First-principles data

## Sr2Lu2O5 in P4/mmm
SOGGA results
unit-cell volume (9 atoms): 141.9 Å³

## NbW4 in C2/m
r²SCAN results
unit cell volume (10 atoms): 162.3 Å³

## Al<sub>6</sub>Se<sub>5</sub>S in P3m1
rev-vdW-DF2 results
cell volume V (12 atoms): 293.8 Å³

## ZnMoO4 in I-4
r²SCAN results
volume of the conventional unit cell (Z = 2): 299.5 Å³

## SiSe<sub>2</sub> in I-42d
PBE+D3 results
volume of the unit cell: 311.2 Å³
number of atoms in the cell: 12

## BaSrAg<sub>2</sub>S<sub>2</sub>Se in Cm
GGA-PBEsol results
cell volume: 360.8 Å³
number of formula units Z: 2
volume per atom: 25.77 Å³

## Ca<sub>3</sub>Sn<sub>2</sub>PbHg<sub>3</sub>O<sub>6</sub>Cl<sub>6</sub> in Cm
r²SCAN results
cell volume: 861.7 Å³
number of atoms in the cell: 42

## Hf4InGaC2 in R-3m
r²SCAN results
unit cell volume (hexagonal axes, 24 atoms): 404.3 Å³

## Cs<sub>2</sub>NaHoI<sub>6</sub> in I4/m
r2SCAN+rVV10 results
volume of the unit cell (Z = 2): 875.4 Å³
volume per atom: 43.77 Å³

## CaHf<sub>2</sub>N<sub>3</sub> in Fddd
r²SCAN results
cell volume V: 1184 Å³
number of formula units Z: 16

## C<sub>11</sub>H<sub>17</sub>N<sub>3</sub>O<sub>4</sub>S in P-1
r2SCAN+rVV10 results
unit cell volume (Z = 2): 651.6 Å³

## Cs<sub>2</sub>BaGeCl<sub>6</sub> in P2<sub>1</sub>/c
r2SCAN+rVV10 results
unit cell volume (20 atoms): 679.4 Å³

## NaBiRu<sub>2</sub>O<sub>6</sub> in P4mm
GGA-PBE results
unit-cell volume: 125.9 Å³
number of formula units Z: 1

## AlTi2O5 in Cmcm
r2SCAN+U results
unit-cell volume (32 atoms): 349.1 Å³

## monoclinic HfO2 in P21/c
PET-MAD-S 1.6 (machine-learned potential) results
unit-cell volume: 138.8 Å³
number of formula units Z: 4

## Ti<sub>5</sub>NbMo<sub>4</sub>Co<sub>2</sub> in I4/mmm
GGA-PBEsol results
cell volume V: 351.4 Å³
number of formula units Z: 2